{"formula": "AlB2N2P", "sg": "#119", "xc": "LDA", "hole mass (harmonic mean over directions) [m_e]": 0.373}
{"formula": "defect chalcopyrite ZnGa2Te4", "sg": "#82", "xc": "PBEsol", "hole mass (harmonic mean over directions) [m_e]": 0.190, "shear modulus (Hill average) [GPa]": 21.56, "Young's modulus (Hill average) [GPa]": 53.61, "elastic constant C11 [GPa]": 52.59, "elastic constant C12 [GPa]": 24.02}
{"formula": "rorisite (CaFCl)", "sg": "P4/nmm", "case": "+3% biaxial strain in the (001) plane", "xc": "r2SCAN", "remark": "doubtful", "hole mass (harmonic mean over directions) [m_e]": 1.756}
{"formula": "LaOCl", "sg": "P4/nmm", "xc": "r²SCAN+D4", "remark": "doubtful", "hole mass (harmonic mean over directions) [m_e]": 1.626}